Computed values

a film of R-3m PtCoO2(01-12) on Pnma LaInO3(001) was studied in r2SCAN+rVV10 (remark: this method failed a lab check: work of separation), where its work of separation equals 1.85 J/m².
GeSnS2Te2 (No. 164) was studied in BEEF-vdW, where its calculated band gap equals 0.00 eV.